r2SCAN+rVV10 run on V2CrMn (P4/mmm), Zn substituting for Mn, 1 in 8 finished: substitution energy = 0.94 eV
PET-OMAD-S (machine-learned potential) run on BaCu3InS4 (Ama2), gallium substitutional on indium, 1-in-4 replacement finished: substitution energy = -0.41 eV
r2SCAN+rVV10 run on wurtzite indium arsenide, germanium substitutional on indium, 1-in-18 replacement (remark: doubtful) finished: substitution energy = 1.26 eV
DFT-HSE06 run on cubic indium oxide, silver substitutional on indium (site 1 of 2), 1-in-16 replacement (remark: doubtful: it includes the strain energy of another functional's geometry) finished: substitution energy = 5.48 eV
DFT-r2SCAN run on Sr2Ir3O8 (C2/m), nitrogen substitutional on oxygen (site 3 of 3), 1-in-16 replacement finished: substitution energy = 2.78 eV
DFT (LDA) run on Ga2SiS (I-42d), zinc substitutional on gallium, 1-in-20 replacement (remark: doubtful: it includes the strain energy of another functional's geometry) finished: substitution energy = 0.76 eV
r2SCAN+SOC run on MgTiZn6 (P4/mmm), Ca substituting for Mg, 1 in 4 (remark: doubtful: it includes the strain energy of another functional's geometry) finished: substitution energy = 0.31 eV
r2SCAN+D4 run on InGa5AlAs7 (Cm), selenium substitutional on arsenic (site 7 of 7), 1-in-21 replacement (remark: doubtful) finished: substitution energy = 0.69 eV
rev-vdW-DF2 run on HfNi2Si2 (I4/mmm), arsenic substitutional on silicon, 1-in-18 replacement (remark: doubtful: it includes the strain energy of another functional's geometry) finished: substitution energy = 0.76 eV
r2SCAN+D3(BJ) run on WVS3Se (P3m1), antimony substitutional on sulfur (site 1 of 6), 1-in-18 replacement finished: substitution energy = 3.02 eV
DFT-PBEsol run on Ru3Ni (P-6m2), copper substitutional on nickel, 1-in-9 replacement finished: substitution energy = 0.23 eV
DFT-PBEsol run on TaIr (Pmma), copper substitutional on iridium (site 1 of 2), 1-in-12 replacement finished: substitution energy = 1.39 eV
DFT-PBEsol run on MnFe9CoPt (P4mm), aluminum substitutional on iron (site 2 of 6), 1-in-18 replacement finished: substitution energy = -0.60 eV
AM05 run on HfW2TiSi4 (Pm), antimony substitutional on silicon (site 1 of 4), 1-in-16 replacement (remark: doubtful: it includes the strain energy of another functional's geometry) finished: substitution energy = 2.44 eV
optB86b-vdW run on Ni3In2Se2 shandite, sulfur substitutional on selenium, 1-in-8 replacement (remark: doubtful: it includes the strain energy of another functional's geometry) finished: substitution energy = -0.59 eV
r2SCAN+rVV10 run on Y2Pt3ZnGa4 (C222), Au substituting for Pt (4-fold site), 1 in 9 finished: substitution energy = 0.78 eV
DFT (LDA) run on Cs2LiIrBr6 (P-3m1), Te substituting for Br, 1 in 18 (remark: doubtful: it includes the strain energy of another functional's geometry) finished: substitution energy = 2.51 eV
DFT-HSE06 run on sinoite (disilicon dinitride oxide), hydrogen substitutional on oxygen, 1-in-12 replacement finished: substitution energy = 6.91 eV
DFT (LDA) run on Ga6AlAsSb6 (Imm2), Te substituting for Sb (site 3 of 3), 1 in 12 (remark: doubtful: it includes the strain energy of another functional's geometry) finished: substitution energy = 0.29 eV
DFT-PBEsol run on Zr3Ta2AlC2 (P3m1), Ga substituting for Al, 1 in 4 finished: substitution energy = -0.18 eV
PET-OMAD-S (machine-learned potential) run on YNiZn4 (P-6m2), cadmium substitutional on zinc (6-fold site), 1-in-24 replacement finished: substitution energy = 0.51 eV
DFT-HSE06 run on HfIrCu4 (F-43m), Ta substituting for Hf, 1 in 4 (remark: doubtful: it includes the strain energy of another functional's geometry) finished: substitution energy = 0.64 eV
DFT-r2SCAN run on Ta3Nb5As3P5 (P1), germanium substitutional on phosphorus (next to 6 Nb), 1-in-10 replacement finished: substitution energy = 1.86 eV
DFT (LDA) run on LN-type zinc metastannate, tantalum substitutional on zinc, 1-in-8 replacement (remark: doubtful: it includes the strain energy of another functional's geometry) finished: substitution energy = -1.37 eV
PET-MAD-S 1.6 (machine-learned potential) run on Pt2NiAl3 (P-4m2), zinc substitutional on platinum, 1-in-8 replacement finished: substitution energy = 2.20 eV
DFT-PBEsol run on TaPt9Ga2 (P4/mmm), cadmium substitutional on gallium, 1-in-8 replacement finished: substitution energy = 0.86 eV
r2SCAN+D4 run on Bi2S2Se, iodine substitutional on selenium in a sheet, 1-in-7 replacement finished: substitution energy = 0.93 eV
DFT-PBEsol run on Al3As2Sb (P1), tin substitutional on aluminum (site 4 of 6), 1-in-12 replacement finished: substitution energy = 1.15 eV
DFT-PBEsol run on α-bismuth, rhodium on a lattice site, 1-in-32 replacement finished: substitution energy = 0.62 eV
DFT-HSE06 run on MgRu6As4 (P-6m2), Fe substituting for Ru (4-fold site), 1 in 18 finished: substitution energy = 1.81 eV
r2SCAN+D3(BJ)-ATM run on ScCu4Al (F-43m), tin substitutional on aluminum, 1-in-4 replacement finished: substitution energy = 0.23 eV
OFR2 run on Fe15Ni (Pm-3m), cobalt substitutional on iron (site 4 of 4), 1-in-30 replacement (remark: doubtful: it includes the strain energy of another functional's geometry) finished: substitution energy = -0.27 eV